Calculated properties

crystal	space group	functional	remark	total spin moment [μB/formula unit]
LiCuS	#62	r²SCAN	-	0.00
Na5H(OH)4	#9	PBEsol	-	0.00
CuCr4VS8	#216	PBE	not the ground state	10.00
Mn2PtGa	#139	r²SCAN	-	0.00
Fe9O10	#2	r2SCAN+U	-	6.00
BiTeCl	P63mc	vdW-DF3-opt2	-	0.00
Sc3AlO6	R-3	PBEsol	-	0.00
Na3LuO3	P63/mmc	r²SCAN	-	0.00